We ran PET-OMat-S (machine-learned potential) on Mg5CdZn4Sn2 in I4/mmm (+2.4% biaxial strain in the (001) plane) and found that its lowest zone-centre optic mode frequency (negative when imaginary) is 27.51 cm^-1.
We ran r²SCAN on Nb$_2$FeB$_2$ in Immm, No. 71 and found that its free-carrier plasma energy without interband screening is 4.21 eV, its smallest principal Drude plasma energy ħω_p is 4.07 eV, its energy of the lowest-lying plasmon is 22.28 eV, its solar energy absorption of an opaque layer is 44 %, its fraction of daylight transmitted by a 10-nm-thick film is 24 % and its width of the energy range where the principal components of Re ε differ in sign is 0.00 eV.
We ran r²SCAN on CrRh2Cu in Pmmm and found that its magnetic moment is 0.00 Bohr magnetons per atom.
We ran r2SCAN+rVV10 on C$_{12}$H$_{10}$BrCuN$_6$ in P-1, No. 2 and found that its electron mass 14° off the [011] direction is 1.1 mₑ, its electron mass 7° off the [11−1] direction is 3.9 mₑ and its electron mass 24° off the [101] direction is 6.1 mₑ.
When LiOH·H$_2$O in C2/m, No. 12 is calculated with r2SCAN+rVV10, the mean onsite force constant of the lithium atoms is 90 N/m, the mean onsite force constant of the oxygen atoms is 421 N/m and the mean onsite force constant of the hydrogen atoms is 238 N/m.
We ran r2SCAN+rVV10 on RbPrSe$_2$ in R-3m, No. 166 and found that its C11 is 74.0 GPa, its C12 is 20.6 GPa, its C13 is 23.2 GPa, its C33 is 60.3 GPa, its C44 is 24.9 GPa and its C14 is 10.0 GPa.
We ran r2SCAN with HSE06 band edges on the H interstitial in NaCdAs in Pnma, No. 62 (in the growth that favours it most) and found that its formation energy (charge +1, Fermi level at VBM) is 0.86 eV and its formation energy (charge 0, Fermi level at VBM) is 1.09 eV.
When D03 LaMg$_3$ (111) covered by cubic TiW (111) [bcc (111)] is calculated with r2SCAN+rVV10, the interfacial work of separation is 3.09 J/m^2, the minimum interfacial distance is 2.85 Å and the junction contact potential is 1.12 eV.
We ran r²SCAN on MgHfPdZn in F-43m, No. 216 and found that its rigidity modulus is 45.6 GPa, its E is 121 GPa, its ν is 0.33, its mass per unit volume is 9.16 g/cm3, its inverse volume compressibility is 118 GPa and its universal elastic anisotropy (A$_U$) is 1.4.
We ran r²SCAN on Ti$_3$NbC$_3$N in Pm-3m, No. 221 and found that its ΔE$_f$ is -1.17 eV per atom.
When P on Si's site in Ag2ZnSiTe4 in I-4 is calculated with r2SCAN+rVV10 with HSE06 band edges, the zero-phonon line energy E$_{ZPL}$ for capture of an electron by the defect with charge +1 is 0.97 eV, the lattice reorganization energy λ (e⁻ capture, initial q = +1) is 0.16 eV, the mean phonon energy ħω for electron capture at q = +1 is 18 meV, the lower bound on the electron–phonon coupling strength (Huang–Rhys S) for electron capture at defect charge +1 is 9.1, the classical CC-diagram barrier to nonradiative electron trapping by a defect of charge +1 is 1.00 eV and the E$_{em}$ (radiative e⁻ capture, initial charge +1) is 0.80 eV.
We ran r²SCAN on Hf$_2$Fe$_3$Pt in P6$_3$/mmc, No. 194 and found that its optical reflectivity R at 450 nm is 57 %, its optical reflectivity R at 550 nm is 60 %, its optical reflectivity R at 633 nm is 58 % and its optical reflectivity R at 650 nm is 59 %.
When C13H12Br2N2Zn in P-1 is calculated with r2SCAN+rVV10, the C 2p orbital occupancy per atom is 2.8, the centre of gravity of the occupied C 2p states with respect to the top of the valence band is -4.98 eV, the Br 4p orbital occupancy per atom is 5.7 and the centre of gravity of the occupied Br 4p states with respect to the top of the valence band is -1.37 eV.
When zircon-type HfSiO$_4$ (101) covered by orthorhombic YBO$_3$ (100) is calculated with r2SCAN+rVV10, the interfacial work of separation is 2.36 J/m^2, the minimum interfacial distance is 2.12 Å and the interfacial dipole shift is 0.06 eV.
When K$_2$NaSbSe$_4$ in I-42m, No. 121 is calculated with r2SCAN+rVV10, the electron effective mass m$_n$* (density of states) is 0.66 mₑ, the N$_c$ at 300 K is 1.3e+19 per cm³, the energy of the next conduction band above the lowest one is 1.99 eV, the hole effective mass is 1.5 mₑ, the valence-band density-of-states effective mass is 2.2 mₑ and the hole effective density of states (Nv) at 300 K is 8.4e+19 per cm³.
When Ag$_2$Cu$_3$Al$_3$ in R32, No. 155 is calculated with HSE06, the lowest zone-centre optic mode frequency (negative when imaginary) is 36.70 cm^-1.